First-principles data

We ran r2SCAN meta-GGA on Tl2TiF6 [#166] and found that its shear modulus is 7 GPa and its modulus of elasticity in tension is 19 GPa.
When Pd9Pt6Cu17 [#225] is calculated with r2SCAN meta-GGA, the shear modulus is 51.4 GPa and the modulus of elasticity in tension is 141 GPa.
When NdCuTe2 [#14] is calculated with r2SCAN meta-GGA, the shear modulus is 27 GPa and the modulus of elasticity in tension is 70 GPa.
When Ti4TaNi5Sn5 [R3m] is calculated with r2SCAN meta-GGA, the shear modulus is 77.3 GPa, the modulus of elasticity in tension is 196 GPa, the ν is 0.27, the theoretical density is 8.08 g/cm3, the bulk modulus (K) is 142 GPa and the universal elastic anisotropy index is 0.02.
We ran r2SCAN meta-GGA on Mo15Se19 [#176] and found that its shear modulus is 18.2 GPa, its modulus of elasticity in tension is 46.7 GPa, its ν is 0.29, its theoretical density is 6.17 g/cm3, its bulk modulus (K) is 34.6 GPa and its universal elastic anisotropy index is 1.1.
We ran r2SCAN meta-GGA on La2CuGe3 [#69] and found that its shear modulus is 58.0 GPa, its modulus of elasticity in tension is 141 GPa, its ν is 0.22, its theoretical density is 6.85 g/cm3, its bulk modulus (K) is 82.3 GPa and its universal elastic anisotropy index is 0.11.
When Ca2LaPt2 [P21/m] is calculated with r2SCAN meta-GGA, the shear modulus is 21 GPa and the modulus of elasticity in tension is 55 GPa.
We ran r2SCAN+rVV10 on Y3ZrSb4 [Cmmm] and found that its shear modulus is 44.6 GPa, its modulus of elasticity in tension is 111 GPa, its ν is 0.25, its theoretical density is 6.25 g/cm3, its bulk modulus (K) is 73.8 GPa and its universal elastic anisotropy index is 1.4.
We ran r2SCAN meta-GGA on cubic SrSi2 and found that its shear modulus is 35.0 GPa, its modulus of elasticity in tension is 88.6 GPa, its ν is 0.27, its theoretical density is 3.41 g/cm3, its bulk modulus (K) is 63.3 GPa and its universal elastic anisotropy index is 0.89. When it is measured, the density is 3.35 g/cm³ (cubic) and the bulk modulus is 50.3 GPa (SrSi2 type).
When CaPdBi2 [Cmcm] is calculated with r2SCAN+rVV10, the shear modulus is 15.4 GPa, the modulus of elasticity in tension is 42.8 GPa, the ν is 0.39, the theoretical density is 9.12 g/cm3, the bulk modulus (K) is 65.4 GPa and the universal elastic anisotropy index is 2.3.
When Sr2Ag6In [#164] is calculated with r2SCAN meta-GGA, the shear modulus is 13 GPa and the modulus of elasticity in tension is 37 GPa.
We ran r2SCAN+rVV10 on SrLaCuSe2S [Cmcm] and found that its shear modulus is 27.5 GPa, its modulus of elasticity in tension is 70.5 GPa, its ν is 0.28, its theoretical density is 5.36 g/cm3, its bulk modulus (K) is 53.7 GPa and its universal elastic anisotropy index is 0.92.
When Cr2CoRu [#71] is calculated with r2SCAN meta-GGA, the shear modulus is 88.7 GPa, the modulus of elasticity in tension is 225 GPa, the ν is 0.27, the theoretical density is 8.53 g/cm3, the bulk modulus (K) is 163 GPa and the universal elastic anisotropy index is 0.74.
When CoTi2Se4 [#12] is calculated with r2SCAN meta-GGA, the shear modulus is 48 GPa and the modulus of elasticity in tension is 117 GPa.
When CdIn4Sb4Se [#160] is calculated with r2SCAN+rVV10, the shear modulus is 21 GPa and the modulus of elasticity in tension is 54 GPa.
When MnTeSe4 [C2/m] is calculated with r2SCAN+rVV10, the shear modulus is 16.2 GPa, the modulus of elasticity in tension is 41.9 GPa, the ν is 0.29, the theoretical density is 5.64 g/cm3, the bulk modulus (K) is 29.5 GPa and the universal elastic anisotropy index is 3.4.